DFT results

Crystal  Space group  System  Theory  Remark  Result
Ca6O8Sn  Fm-3m, #225  point defect Cl(O), site 24e at 0.22 0 0  r2SCAN with HSE06 band edges  further charges may be stable  trap level Et − Ev (−/+) 3.80 eV; trap depth Ec − Et (−/+) 1.10 eV
BaP2Si2  P4_2mc, #105  point defect Ge(P)  hybrid DFT (HSE06)  -  trap level Et − Ev (−/0) 0.59 eV; trap depth Ec − Et (−/0) 0.75 eV
Hf3N2O3  Cm, #8  point defect Nb(Hf), site 2a at 0.05 0 0.68  hybrid DFT (HSE06)  -  trap level Et − Ev (0/+) 3.00 eV; trap depth Ec − Et (0/+) 1.43 eV; trap level Et − Ev (−/0) 3.43 eV; trap depth Ec − Et (−/0) 1.00 eV; trap level Et − Ev (3−/−) 4.18 eV; trap depth Ec − Et (3−/−) 0.25 eV
MoS4W  P-3m1, #164  point defect Mo(i)  r2SCAN+rVV10 with HSE06 band edges  -  trap level Et − Ev (0/+) 1.12 eV; trap depth Ec − Et (0/+) 0.22 eV
gurimite (Ba3O8V2)  -  point defect W(V)  hybrid DFT (HSE06)  -  trap level Et − Ev (0/+) 4.40 eV; trap depth Ec − Et (0/+) 0.98 eV; trap level Et − Ev (−/0) 5.27 eV; trap depth Ec − Et (−/0) 0.11 eV
FO4PZr  C2/c, #15  point defect F(O), site 8f at 0.16 0.01 0.41  DD-RSH-CAM  -  trap level Et − Ev (−/+) 6.40 eV; trap depth Ec − Et (−/+) 2.28 eV
O4SrY2  Cmcm, #63  point defect La(Sr)  r2SCAN with HSE06 band edges  -  trap level Et − Ev (0/+) 4.67 eV; trap depth Ec − Et (0/+) 0.03 eV
scheelite-type O4VY  I4_1/a, #88  antisite vanadium on the yttrium sublattice  hybrid DFT (HSE06)  -  trap level Et − Ev (+/2+) 1.32 eV; trap depth Ec − Et (+/2+) 3.08 eV; trap level Et − Ev (0/+) 1.85 eV; trap depth Ec − Et (0/+) 2.55 eV; trap level Et − Ev (−/0) 3.20 eV; trap depth Ec − Et (−/0) 1.20 eV
B1 NY  -  point defect H(i)  hybrid DFT (HSE06)  -  trap level Et − Ev (0/+) 1.10 eV; trap depth Ec − Et (0/+) 0.00 eV
alpha-quartz O2Si  P3_221, #154  C(Si)–C(Si) complex  DFT (r2SCAN)  C_Si–C_Si(0) may not be converged; the host may rearrange around C_Si–C_Si(-1)  trap level Et − Ev (−/0) 5.05 eV
AgAlHg2S4  I-42m, #121  point defect Mg(Al)  hybrid DFT (HSE06)  further charges may be stable  trap level Et − Ev (−/+) 0.35 eV; trap depth Ec − Et (−/+) 1.22 eV
o-B12C2Mg  -  point defect P(C)  r2SCAN with HSE06 band edges  -  trap level Et − Ev (0/+) 2.89 eV; trap depth Ec − Et (0/+) 0.05 eV
ErKO2  R-3m, #166  point defect V(Er)  r2SCAN with HSE06 band edges  4f levels left out  trap level Et − Ev (3−/2−) 2.27 eV; trap depth Ec − Et (3−/2−) 3.37 eV
rutile GeO2  P42/mnm  C on O's site  DD-RSH-CAM  further charges may be stable  trap level Et − Ev (−/0) 3.18 eV; trap depth Ec − Et (−/0) 1.96 eV
CaO5Sr4  I4/m, #87  point defect O(i)  hybrid DFT (HSE06)  further charges may be stable  trap level Et − Ev (2−/0) 3.22 eV; trap depth Ec − Et (2−/0) 1.67 eV
rock-salt BaTe  Fm-3m  O on Te's site  hybrid DFT (HSE06)  -  trap level Et − Ev (0/2+) 0.23 eV; trap depth Ec − Et (0/2+) 2.07 eV
Mg2TeSe  P3m1  Al on Mg's site, site 1b at 1/3 2/3 0.46  hybrid DFT (HSE06)  -  trap level Et − Ev (0/+) 2.60 eV; trap depth Ec − Et (0/+) 0.06 eV
Ge3O4  P4_2/mbc, #135  point defect F(O), site 8g at 0.33 0.83 0.25  r2SCAN with HSE06 band edges  -  trap level Et − Ev (−/+) 1.99 eV; trap depth Ec − Et (−/+) 1.19 eV
BaSrO2  R-3m  Tm on Sr's site  hybrid DFT (HSE06)  4f levels left out  trap level Et − Ev (0/+) 4.00 eV; trap depth Ec − Et (0/+) 0.00 eV
O3ScY  Ibca, #73  point defect Zr(Sc), site 8c at 0.46 0 0.25  hybrid DFT (HSE06)  -  trap level Et − Ev (0/+) 4.93 eV; trap depth Ec − Et (0/+) 0.70 eV; trap level Et − Ev (−/0) 5.14 eV; trap depth Ec − Et (−/0) 0.49 eV; trap level Et − Ev (2−/−) 5.49 eV; trap depth Ec − Et (2−/−) 0.15 eV
4H-SiC  P63mc  B on C's site next to Ga on Si's site  DFT (r2SCAN)  -  trap level Et − Ev (−/0) 0.64 eV; trap level Et − Ev (2−/−) 1.53 eV
N6OP4  Pnnm, #58  point defect S(N), site 8h at 0.18 0.88 0.3  DD-RSH-CAM  -  trap level Et − Ev (−/+) 4.50 eV; trap depth Ec − Et (−/+) 3.23 eV
Ga2Si2O7  P21/c  interstitial H  DD-RSH-CAM  -  trap level Et − Ev (−/+) 6.37 eV; trap depth Ec − Et (−/+) 1.66 eV
Cs2NaErCl6  Fm-3m  Mg on Er's site  hybrid DFT (HSE06)  further charges may be stable; 4f levels left out  trap level Et − Ev (0/+) 1.03 eV; trap depth Ec − Et (0/+) 5.68 eV; trap level Et − Ev (−/0) 1.10 eV; trap depth Ec − Et (−/0) 5.62 eV